r2SCAN meta-GGA predicts that ScPdGe in P-62m has a unit cell volume of 153.8 Å³ and a number of atoms in the cell of 9.

r2SCAN meta-GGA gives SrWO4 in Cmc21 a unit cell volume of 323.5 Å³ and a number of formula units Z of 4.

PET-MAD-S 1.6 (machine-learned potential) predicts that HfPtPd2 in Cmcm has a unit cell volume of 255.6 Å³, a number of formula units Z of 4 and a volume per atom of 15.97 Å³.

BEEF-vdW gives RuI3 in P-31m a unit cell volume of 299.1 Å³ and a number of formula units Z of 2.

rev-vdW-DF2 predicts that InBNP in P3m1 has a unit cell volume (8 atoms) of 110.4 Å³.

r2SCAN+rVV10 predicts that Pd3Hg4 in P4/mmm has a unit cell volume of 132.9 Å³ and a number of formula units Z of 1.

r2SCAN meta-GGA predicts that Si35C37 in P-4m2 has a unit cell volume of 734.4 Å³ and a number of atoms in the cell of 72.

r2SCAN meta-GGA gives Pb2ZrTiN4 in P4mm a unit cell volume of 123.4 Å³, a number of atoms in the cell of 8 and a volume per atom of 15.43 Å³.

DFT (PBEsol) predicts that Li2NbVTe4 in P-6m2 has a unit cell volume (8 atoms) of 171.5 Å³.

r2SCAN meta-GGA predicts that KCO2H in Cmcm has a unit cell volume (Z = 4) of 273.8 Å³.

DFT (PBEsol) gives NaAlSTe in Pmm2 a unit cell volume of 111.8 Å³ and a number of formula units Z of 1.

PBE+D3(BJ) predicts that SnTeSe in C2/m has a unit cell volume of 330.6 Å³ and a number of atoms in the cell of 12.

r2SCANh predicts that TlSc24In7S48 in R3 has a unit cell volume (hexagonal axes) of 5143 Å³ and a number of atoms in the cell of 240.

DFT (PBE) gives SrZrN2 in P4/nmm a unit cell volume of 137.6 Å³ and a number of atoms in the cell of 8.

HSE06 hybrid DFT predicts that Na2AgAsS4 in I-4 has a unit cell volume (16 atoms) of 376.1 Å³ and a volume per atom of 23.50 Å³.

PBE+D3(BJ) gives TaTe2 in P63/mmc a unit cell volume (6 atoms) of 150.4 Å³.

SevenNet-l3i5 (machine-learned potential) predicts that Y2Si2Se7 in C2/m has a unit cell volume of 642.6 Å³ and a number of formula units Z of 2.

r2SCAN meta-GGA predicts that CoPt2 in I41/amd has a unit cell volume of 340.2 Å³, a number of formula units Z of 8 and a volume per atom of 14.18 Å³.

PET-OMat-S+D3(BJ) (machine-learned potential) gives Se in P3121 a unit cell volume of 75.90 Å³ and a number of atoms in the cell of 3.

r2SCAN meta-GGA gives TiPdSi in P-62m a unit cell volume of 132.8 Å³, a number of formula units Z of 3 and a volume per atom of 14.75 Å³.

vdW-DF2 predicts that NiAs-type SnCu in P63/mmc has a unit cell volume (Z = 2) of 88.24 Å³.

SevenNet-l3i5 (machine-learned potential) gives Sn2GePb5 in P3m1 (remark: doubtful: it relaxed to a cell whose proportions differ from the given one's by over 8%) a unit cell volume of 637.8 Å³ and a number of atoms in the cell of 16.

r2SCAN meta-GGA predicts that cubic ZrOS has a unit cell volume of 187.4 Å³ and a number of formula units Z of 4.

r2SCAN+rVV10 predicts that Al2Ru in Fm-3m has a unit cell volume (Z = 4) of 196.3 Å³.